{"formula": "anti-ReO3 Cu3N", "xc": "PBEsol+U", "cell volume V [Å³]": 55.29, "number of formula units Z": 1}
{"formula": "SrMgCu2Zn2", "sg": "P-3m1", "xc": "PBEsol", "cell volume [Å³]": 113.4, "number of atoms in the cell": 6}